Simulation summary

rigid-ion Morse (force field) run on CoZnO2 (P3m1, trigonal) finished: volume of the conventional unit cell = 141.5 Å³, number of formula units Z = 3, volume per atom = 11.79 Å³
r2SCAN+D3 run on rhombohedral sulfur finished: volume of the conventional unit cell (hexagonal axes) = 418.7 Å³, number of atoms in the cell = 18
DFT (PBE) run on CsMnCl3 (Pm-3m) finished: volume of the conventional unit cell (5 atoms) = 135.0 Å³, volume per atom = 27.00 Å³
DFT-LDA run on La2NiGa (R3m) finished: volume of the conventional unit cell (hexagonal axes) = 279.2 Å³, number of formula units Z = 3, volume per atom = 23.27 Å³
r2SCAN meta-GGA run on Ca3Al2Si3O12 (Ia-3d, cubic) finished: volume of the conventional unit cell (Z = 8) = 1662 Å³
r2SCAN+rVV10 run on Sc3Se2S2 (C2/m, monoclinic) finished: volume of the conventional unit cell = 294.0 Å³, number of atoms in the cell = 14
MACE-MPA-0 (machine-learned potential) run on YIn3As2Br6 (Fmmm, orthorhombic) finished: volume of the conventional unit cell = 1507 Å³, number of formula units Z = 4, volume per atom = 31.40 Å³
DFT (PBE) run on WTi2SnS8 (C2/m, monoclinic) finished: volume of the conventional unit cell = 513.9 Å³, number of formula units Z = 2, volume per atom = 21.41 Å³
r2SCAN meta-GGA run on Ta2Si (ditantalum silicide) (I4/mcm, tetragonal) finished: volume of the conventional unit cell = 192.1 Å³, number of formula units Z = 4
r2SCAN meta-GGA run on Zr3Zn2Al (Cmmm, orthorhombic) finished: volume of the conventional unit cell = 224.4 Å³, number of atoms in the cell = 12
EAM (force field) run on PtAuCu6 (Fm-3m, cubic) finished: volume of the conventional unit cell = 396.0 Å³, number of atoms in the cell = 32
r2SCAN+U run on BiFe4SbO9 (Pmc2_1, orthorhombic) finished: volume of the conventional unit cell = 405.9 Å³, number of atoms in the cell = 30, volume per atom = 13.53 Å³